Cu2HgGeTe4 [No. 42]
functional: r²SCAN
unit cell volume: 917.7 Å³
number of formula units Z: 4
volume per atom: 28.68 Å³

Rb3LuBr5Cl [No. 1]
functional: HSE06
unit cell volume: 401.8 Å³
number of formula units Z: 1

Ba3ThSe7 [No. 44]
functional: PBE0
unit cell volume (22 atoms): 702.9 Å³

MgYAuAg [No. 216]
functional: PBEsol
unit cell volume (16 atoms): 322.1 Å³
volume per atom: 20.13 Å³